With r2SCAN, we obtain for BaRh2P2 in I4/mmm a volume of the unit cell (Z = 2) of 198.4 Å³.

Calculations on HfVS2Se2 in C2/m with rVV10 yield a volume of the unit cell (Z = 2) of 262.0 Å³ and a volume per atom of 21.83 Å³.

Calculations on ScGaAlN₃ in P3m1, no. 156 with PET-OMAD-S+D3(BJ) (machine-learned potential) yield a volume of the unit cell of 141.0 Å³ and a number of atoms in the cell of 12.

Calculations on ScOCl in Pmmn, no. 59 with r²SCAN+rVV10 yield a volume of the unit cell (6 atoms) of 110.3 Å³.